Calculated properties

cubic IrPSe (space group P2_13, no. 198) was studied in HSEsol+SOC, where its second-order elastic constant C44 equals 111.2 GPa, its ν_VRH equals 0.232, its aggregate compressional wave velocity VP equals 6.088 km/s, its shear sound speed (polycrystalline) equals 3.598 km/s and its Debye characteristic temperature from elastic data equals 471.3 K. Within r2SCAN meta-GGA, Ba2ZnGe2OS6 (space group P-421m) is found to have a B/G ratio of 2.14, a longitudinal speed of sound of 4.41 km/s, a shear wave velocity of 2.37 km/s, a mean acoustic wave velocity of 2.64 km/s, a T_Debye of 269 K and a lower limit of lattice thermal conductivity of 0.59 W/(m K).